DFT results

crystal; space group; functional; unscreened Drude plasma energy [eV]; minimum Drude plasma frequency over polarization directions [eV]; lowest-energy plasmon [eV]; absorptance averaged over the solar spectrum in the opaque limit [%]; T_lum (film thickness 10 nm) [%]; width of the photon-energy range with hyperbolic dispersion [eV]
Mn5C2; #15; DFT-r2SCAN; 2.04; 1.68; 22.09; 45; 22; 0.00